{"formula": "cubic B₃C₃Y", "sg": "Pm3̄n", "xc": "DFT (r2SCAN)", "cell volume V [Å³]": 110.7, "number of formula units Z": 2, "volume per atom [Å³]": 7.910}
{"formula": "trigonal LiLuMg₁₈S₄Se₁₆", "sg": "P3m1", "xc": "r2SCAN+rVV10", "cell volume V [Å³]": 802.0, "number of atoms in the cell": 40, "volume per atom [Å³]": 20.05}
{"formula": "trigonal Nb₂CH", "sg": "P3m1", "xc": "DFT (r2SCAN)", "cell volume V [Å³]": 44.60, "number of atoms in the cell": 4, "volume per atom [Å³]": 11.15}
{"formula": "cubic GeHP", "sg": "P2₁3", "xc": "DFT (r2SCAN)", "cell volume V [Å³]": 202.3, "number of formula units Z": 4, "volume per atom [Å³]": 16.86}